{"formula": "RbPoO2(OH)", "sg": "P-1, no. 2", "xc": "r2SCAN shifted to the HSE06 gap + SOC", "principal refractive index at 589 nm (14° from b)": 1.84, "refractive index at 589 nm for light polarized at 36° to a": 2.00, "refractive index at 589 nm for light polarized at 54° to a": 2.01}
{"formula": "BaSr2Mn2Si4O14", "sg": "C2, no. 5", "xc": "r2SCAN+U shifted to the HSE06 gap", "refractive index at 589 nm nearly normal to the bc plane": 1.76, "RI at 589 nm (along b)": 1.76, "refractive index n for 589 nm light polarised at 5° to the c axis": 1.83, "measured": "refractive index 1.792 (taikanite, at 589 nm, middle principal value)"}
{"formula": "AuV2O6", "sg": "C2/c, no. 15", "xc": "r2SCAN+U shifted to the HSE06 gap", "refractive index n at 589 nm for polarisation normal to (100)": 0.15, "refractive index along the c axis at 589 nm": 2.29, "RI at 589 nm (along b)": 2.38}
{"formula": "MgCdGe2As4", "sg": "I-4, no. 82", "xc": "r2SCAN+rVV10 shifted to the HSE06 gap", "RI at 589 nm (polarization ⊥ c)": 4.25, "refractive index along the c axis at 589 nm": 4.54}
{"formula": "Y2GeWO8", "sg": "I-4, no. 82", "xc": "r2SCAN shifted to the HSE06 gap", "RI at 589 nm (polarization ⊥ c)": 2.09, "refractive index along the c axis at 589 nm": 2.00}
{"formula": "K2BaPu2O7", "sg": "I4/mmm, no. 139", "xc": "r2SCAN shifted to the HSE06 gap", "RI at 589 nm (polarization ⊥ c)": 2.14, "refractive index along the c axis at 589 nm": 2.11}
{"formula": "M′-type NdTaO4", "xc": "r2SCAN shifted to the HSE06 gap", "refractive index n for 589 nm light polarised at 15° to the c axis": 2.01, "RI at 589 nm (along b)": 2.05, "refractive index at 589 nm for light polarized at 22° to a": 2.15}
{"formula": "C6H9O9P3", "sg": "P-1, no. 2", "xc": "r2SCAN+rVV10 shifted to the HSE06 gap", "refractive index at 589 nm for light polarized at 9° to a": 1.57, "principal refractive index at 589 nm (31° from b)": 1.78, "refractive index n for 589 nm light polarised at 52° to the c axis": 1.80}